Computed values

Formula; Symmetry; Theory; n∞; ε∞; RI at 589 nm; Double refraction at long wavelengths; Δn at 589 nm; Absorption threshold for vertical transitions at α = 1 μm⁻¹ [eV]
Hg₄MgS₅; P3m1, trigonal; r2SCAN+rVV10 shifted to the HSE06 gap; 2.76; 7.59; 2.67; 0.103; 0.058; 0.75